Computed values

wurtzite aluminum nitride in P6_3mc, no. 186, migration of the Ti interstitial, +2 charge state, unpaired electrons: 2 by HSE06 (remark: r2SCAN's barrier changed by +0.32 eV from the smaller supercell to the larger, so it may not be converged in the cell's size; The lowest form's or the saddle's largest moves, in the smaller cell and then in HSE06, add up to over 0.8 Å, so HSE06's value is less sure) => migration barrier in the (0 0 1) plane 2.27 eV
zinc-blende gallium(III) phosphide in F-43m, no. 216, migration of the Cu interstitial, +1 charge state by HSE06 => migration barrier for 3D percolation 0.44 eV